Calculated properties

Compound & Space group & Functional & Remark & Result \\
\hline
Mn₃FeB₃C & Pm, #6 & PET-OMat-S (machine-learned potential) & - & conventional cell volume 64.97 Å³; number of atoms in the cell 8 \\
Cu3Au-type PtCu₃ & - & PET-OMat (a learned potential that was trained on PBE), at its own relaxed structure and not DFT's & - & cell volume V (4 atoms) 51.32 Å³ \\
strontium magnesium fluoride SrMg₂F₆ & P3̄1m, #162 & DFT (r2SCAN) & - & unit cell volume (Z = 1) 122.6 Å³ \\
Ga₃AlBP₅ & R3m, #160 & GFN1-xTB (tight binding) & - & volume of the unit cell (hexagonal axes) 606.5 Å³; number of formula units Z 3 \\
intermetallic CaAg & P4/mmm, #123 & DFT (PBE) & - & unit cell volume 51.59 Å³; number of atoms in the cell 2 \\
intermetallic CrMn₂Fe & Fm3̄m, #225 & DFT (r2SCAN) & doubtful & conventional cell volume 200.8 Å³; number of formula units Z 4; volume per atom 12.55 Å³ \\
antiperovskite Fe3SnC & Pm-3m & DFT (r2SCAN) & - & unit cell volume (5 atoms) 60.65 Å³ \\
Ga2Al3N5 & R3m & SevenNet-l3i5 (machine-learned potential) & - & volume of the conventional unit cell (hexagonal axes) 331.8 Å³; number of formula units Z 3 \\
Hf₂InC MAX phase & P6₃/mmc, #194 & DFT (PBEsol) & - & unit cell volume (Z = 2) 137.8 Å³ \\
cesium vanadium nitride CsVN₂ & Fd3̄m, #227 & PET-OMat-S+D3(BJ) (machine-learned potential) & - & volume of the unit cell 581.9 Å³; number of atoms in the cell 32 \\
calcium rhodium cobalt phosphide CaRhCoP₂ & I4̄m2, #119 & PET-OMat-S (machine-learned potential) & - & unit cell volume (Z = 2) 150.7 Å³ \\
intermetallic YPd & Cmcm, #63 & MACE-MPA-0 (machine-learned potential) & - & unit cell volume 183.1 Å³; number of formula units Z 4; volume per atom 22.89 Å³ \\
intermetallic RuCoNiAl & F4̄3m, #216 & DFT (PBEsol) & - & volume of the conventional unit cell 189.6 Å³; number of formula units Z 4; volume per atom 11.85 Å³ \\
Zr2W3B3 & C2/m & DFT (r2SCAN) & - & unit-cell volume 2114 Å³; number of atoms in the cell 160 \\
intermetallic Ti₂Ni₅Pd & I4/mmm, #139 & DFT (r2SCAN) & - & unit cell volume 192.7 Å³; number of formula units Z 2 \\
lanthanum zinc germanide LaZnGe₂ & Cmcm, #63 & SevenNet-l3i5 (machine-learned potential) & - & cell volume 346.0 Å³; number of atoms in the cell 16; volume per atom 21.62 Å³ \\